According to r2SCAN, a neutral oxygen vacancy defect in Ca2O8TeW in P2/c, No. 13 has a change in net magnetic moment per vacancy of 0.00 μ_B. At the r2SCAN level, a neutral oxygen vacancy defect in Mn2O6Ti in Pnnm, No. 58 shows a change in net magnetic moment per vacancy of 2 μ_B. At the r2SCAN level, a neutral copper vacancy defect in CdCu2GeS3Se in Cm, No. 8 shows a change in net magnetic moment per vacancy of 0.00 μ_B. At the r2SCAN level, a neutral Ni vacancy in Ni3Si in Pm-3m shows a change in net magnetic moment per vacancy of 0.00 μ_B. According to r²SCAN+rVV10, a neutral manganese vacancy defect in Mg3MnTe4 in Pmn2_1, No. 31 has a change in net magnetic moment per vacancy of 3.02 μ_B. At the r²SCAN+rVV10 level, a neutral indium vacancy defect in AsInTeZn in R3m, No. 160 shows a change in net magnetic moment per vacancy of 1.39 μ_B. According to r2SCAN, a neutral selenium vacancy defect in CdPb3Se4 in R-3m, No. 166 has a change in net magnetic moment per vacancy of 0.00 μ_B. According to r2SCAN, a neutral nitrogen vacancy defect in CaInN in P4/nmm, No. 129 has a change in net magnetic moment per vacancy of 0.00 μ_B.